First-principles data

Within r2SCAN+rVV10, K2VAs2 (Ibam) (at 600 K) is found to have a median group velocity v_g of the heat carriers in the direction of maximum thermal conductivity of 2.4 km s⁻¹ and a median phonon scattering time for heat-carrying modes in the direction of best heat conduction of 2.3 ps. Within r2SCAN+rVV10, P42/ncm AuI(001) on P3121 BaZnO2(10-12), fit 2 is found to have a work of separation of 0.325 J m-2, a shortest nearest-neighbour distance across the interface of 2.54 angstrom and an interface dipole barrier of 0.870 eV. Y4SnSbTe2 (P2/m) was studied in r2SCAN+rVV10, where its reflectance at 450 nm equals 34 %, its reflectance at 550 nm equals 36 %, its reflectance at 633 nm equals 36 % and its reflectance at 650 nm equals 36 %. Within DFT (PBEsol), V2CAs (P63/mmc) is found to have a heat of formation of -0.63 eV per atom. TaV2Au2 (I4/mmm) was studied in r2SCAN meta-GGA, where its average partial charge on tantalum by Bader partitioning equals 0.11 e, its average partial charge on vanadium by Bader partitioning equals 0.71 e and its average partial charge on gold by Bader partitioning equals -0.77 e. Within DFT-LDA, V2MoTe6 (C2/m) (remark: doubtful) is found to have a mean density of states in a window of roughly ±0.2 eV centred on E_F of 0.429 states/eV per atom. Sr3Ce2PaN6 (C2/m) was studied in r2SCAN meta-GGA, where its √⟨u_a²⟩ of Pa at 298 K equals 0.054 angstrom, its √⟨u_b²⟩ of Pa at 298 K equals 0.054 angstrom, its root mean square atomic displacement (Pa, ∥ c, 298 K) equals 0.060 angstrom, its √⟨u_a²⟩ of N at 298 K equals 0.092 angstrom, its √⟨u_b²⟩ of N at 298 K equals 0.092 angstrom and its root mean square atomic displacement (N, ∥ c, 298 K) equals 0.085 angstrom. Gd2O3(110) (Ia-3) on an AlP(110) (F-43m) substrate was studied in r2SCAN+rVV10, where its work of separation equals 2.13 J m-2, its shortest nearest-neighbour distance across the interface equals 1.77 angstrom and its interface dipole barrier equals -3.14 eV. Within PBEsol + spin-orbit coupling, Ca2Pt4P3 (I-4m2) (remark: Its bands change steeply within kT of the Fermi level, as in a semimetal, so the values depend strongly on where the functional puts the bands' edges) is found to have a temperature coefficient of resistance (TCR) at 300 K of 0.34 % per K, a ρ(77 K) of 95 μΩ-cm, an electrical resistivity ρ at 300 K of a 8 nm wire oriented along the most favourable of the three axes of 340 μΩ-cm, a current-weighted carrier mean free path ℓ (300 K) of 1.3 nm, a transport relaxation time τ_tr (Drude model, 300 K) of 1.8 fs and an electronic part of the thermal conductivity at 300 K derived from the electrical resistivity via the W–F law of 1.8 W/m·K. Within r2SCAN+rVV10, the Mössbauer hyperfine parameters of 237Np in NaNpH2Cl8 (P-1) is found to have a Np isomer shift relative to NpAl2 of -27 mm/s. NiV2(NH3)2O6 (Pnma) was studied in r2SCAN+U, where its valence-band effective DOS at 300 K equals 7e+20 per cm³, its valence-band separation E_v1 − E_v2 within the VBM spin channel equals 0.00 eV and its ΔE to VB top of opposite spin equals 0.66 eV. Within DFT (PBEsol), YZr4O9 (P1) (at p = 10 GPa) is found to have a lowest zone-center optical phonon frequency (negative if imaginary) of 118.5 cm⁻¹. Within r2SCAN with HSE06 band edges, Co on Hf's site in Hf3ZrO8 (I-42m) (site 4d at 0 0.5 0.25) (remark: further charges may be stable) is found to have a trap level E_t − E_v (-/2-) of 2.39 eV, a trap depth E_c − E_t (-/2-) of 3.77 eV and a trap level E_t − E_v (2-/3-) of 5.35 eV. GaPV2O8 (C2/m) was studied in DFT (PBEsol), where its lowest zone-center optical phonon frequency (negative if imaginary) equals 146.4 cm⁻¹. Within HSE06 hybrid DFT, the V_S defect in AgHg2AlS4 (I-42m) (remark: further charges may be stable) is found to have a trap level E_t − E_v (2+/0) of 1.06 eV and a trap depth E_c − E_t (2+/0) of 0.51 eV. Ga2AlP3 (Cm) (at p = 1 GPa) was studied in GLLB-SC, where its hole effective mass (harmonic mean over directions) equals 0.360 mₑ. Within r2SCAN meta-GGA, AgCrZrS4 (Imma) is found to have a second-order elastic constant C11 of 114 GPa, a second-order elastic constant C12 of 52.1 GPa, a second-order elastic constant C13 of 63.7 GPa, a second-order elastic constant C22 of 143 GPa, a second-order elastic constant C23 of 68.1 GPa and a second-order elastic constant C33 of 96.2 GPa. I4/mcm Fe2B(001) on Pbcn BiVO4(010) was studied in r2SCAN+rVV10 with HSE06 band edges (remark: this method failed a lab check: a barrier's change between two metals on one substrate), where its hole Schottky barrier equals 2.88 eV. The (100) facet of CsLiMgS2 (I-4m2) (film 6.2 angstroms in thickness) was studied in SCAN+rVV10, where its surface EA equals 2.53 eV. Within r2SCAN meta-GGA, ScRh3/diamond(001) is found to have an interface energy of 3.75 J m-2. Y4AsP2S (P2/m) was studied in r2SCAN meta-GGA, where its Y 4d orbital occupancy per atom equals 2.0, its As 4s orbital occupancy per atom equals 1.5, its As 4s-band center vs. E_F (occupied states) equals -11.11 eV, its As 4p orbital occupancy per atom equals 4.0, its As 4p-band center vs. E_F (occupied states) equals -2.94 eV and its P 3p orbital occupancy per atom equals 4.0. cubic potassium trifluorozincate was studied in mBJ, where its calculated lowest direct band-gap energy E_dir equals 8.988 eV. The (W_In + H_i) complex in InGaZnO4 (IGZO) (P2/m) (ordered alloy phase) was studied in HSE06 hybrid DFT, where its association energy for n-type limit, E_F = E_c (energy released on pairing) equals -0.19 eV and its association energy for neutral defects (energy released on pairing) equals -0.19 eV. Within a dielectric-dependent hybrid + spin-orbit coupling, the β-(Al0.25Ga0.75)2O3/β-Al0.75In0.5Ga0.75O3 heterojunction (substrate: β-(Al0.25Ga0.75)2O3(010)) (remark: this method failed a lab check: barrier for holes) is found to have a valence band offset ΔE_v (positive if lower in β-Al0.75In0.5Ga0.75O3) of -0.039 eV.